Calculated properties

Q: What does PBE0 give for a defect pair of a Si-on-Hf substitution and a Ta-on-Hf substitution (SiHf–TaHf) in HfZrO4 (Pc, #7) (chemically ordered alloy) (remark: some electrons of Si_Hf–Ta_Hf(-2) may be the host's own)?
A: The metastable transition level ε(2-/3-) measured from the VBM is 5.74 eV.

Task: estimate the r²SCAN result for a defect pair of an Al-on-Si substitution and an O-on-N substitution (AlSi–ON) in beta-Si3N4.
Answer: metastable transition level ε(0/-) measured from the VBM 4.58 eV

Q: What does HSE06 give for Ge on La's site next to interstitial O in hexagonal La2O3 (P-3m1) (remark: the host may rearrange around Ge_La–O_i(-3))?
A: The metastable transition level ε(2-/3-) measured from the VBM is 2.76 eV and the metastable transition level ε(2-/3-) measured down from the CBM is 2.55 eV.